First-principles data

HfTi2Cr2N5 [R3m] was studied in SevenNet-l3i5 (machine-learned potential), where its minimum optical phonon frequency ω_min at the Γ point (imaginary modes negative) equals 34.58 cm-1.

BaCuTeO6 [P312] was studied in r²SCAN, where its K/μ equals 2.33, its longitudinal acoustic velocity equals 5.25 km/s, its transverse wave speed cT equals 2.75 km/s, its average sound velocity equals 3.07 km/s, its Debye temp. equals 373 K and its minimum lattice thermal conductivity κ_min equals 1.0 W/m·K.